Simulation summary

r²SCAN+rVV10 run on Na2CaMgSb2 (Pmc21) finished: conduction-band effective mass = 0.69 m_e
DFT-HSE06 run on monoclinic Ca3Nd2PuN6 (#12) (remark: 4f levels left out) finished: theoretical E_g (direct) = 1.57 eV
DFT-r2SCAN run on rhombohedral MnCo2NiGa4 (#166) finished: ħω_p (intraband, unscreened) = 5.78 eV, minimum unscreened plasma energy over polarizations = 5.46 eV, energy of the lowest plasmon mode = 18.00 eV, solar absorptance of an opaque sample = 43 %, fraction of daylight transmitted by a 10-nm-thick film = 32 %, spectral width of the indefinite-permittivity range = 0.00 eV
DFT-r2SCAN run on orthorhombic Sr3InAlSn2 (#44) finished: NN In–Al separation = 2.62 Å, NN Al–Sn separation = 2.73 Å, NN In–Sn separation = 2.85 Å, NN Sr–Al separation = 3.43 Å, NN Sr–Sn separation = 3.46 Å, NN Sr–In separation = 3.51 Å
SCAN run on monoclinic MgSnSbAs (#9) finished: conduction-band effective mass = 0.06 m_e
DFT-r2SCAN run on Ba3Y2Cu2PtO10 (C2/m) finished: hull distance = 0.0 meV per atom, cohesive energy per atom = 5.54 eV per atom, theoretical density = 6.88 g/cm3, formation energy per atom including spin-orbit coupling = -2.417 eV per atom
DFT-HSE06 run on alpha-quartz germanium(IV) oxide (#152), F–Si complex (F_{O}–Si_{Ge}) finished: metastable (+1/0) donor level above the valence band = 4.63 eV, metastable (+1/0) donor level below the conduction band = 0.83 eV
DFT-r2SCAN run on tetragonal La2AgGa7 (#99) (remark: metallic, and in good metals electrons carry most of the heat) finished: K/G = 2.51, v_l = 4.05 km/s, shear-wave speed c_s = 2.07 km/s, average sound speed v_avg = 2.31 km/s, Debye temperature = 252 K, κ_min = 0.61 W/(m K)